DFT results

compound, symmetry, theory, "μ_h (AMSET, 900 K) [cm²/(V s)]", maximum p-type power factor at 900 K from AMSET [μW/(cm K²)], "S (AMSET, p = 10¹⁹ cm⁻³, T = 900 K) [μV/K]", maximum p-type thermoelectric figure of merit at 900 K (assumed κ_L), hole mobility μ_h at 900 K along the second-highest-mobility axis (AMSET) [cm²/(V s)], hole POP scattering rate at 900 K (undoped crystal) [per ps]
Ga2S2Te, I4_1md, "AMSET without the carriers' screening of phonons (r2SCAN's bands fitted to HSE06's, with spin-orbit coupling)", 1, 3.6, 574, 0.29, 1, 417.9